Simulation summary

Ba2Au3Ge (Pmm2, No. 25); DFT-HSE06; formation energy -0.66 eV atom⁻¹
C2/c ZrMo2O8(001) on P21/c TaON(111); r²SCAN+rVV10; separation work 1.78 J m-2; shortest interatomic distance across the interface 2.00 angstrom; interface dipole 0.772 eV
ScNiAlN (P4/nmm, No. 129); DFT-r2SCAN; elastic stiffness C11 200 GPa; elastic stiffness C12 127 GPa; elastic stiffness C13 114 GPa; elastic stiffness C33 272 GPa; elastic stiffness C44 53.9 GPa; elastic stiffness C66 108 GPa
orthorhombic Y2TiO5; DFT-r2SCAN; electric field gradient Vzz at Ti -4.61 ×10²¹ V/m²; η of the EFG at Ti 0.13; magnitude of the Ti quadrupole coupling constant 27.6 MHz; position of the highest-frequency peak in the titanium NQR spectrum 5.90 MHz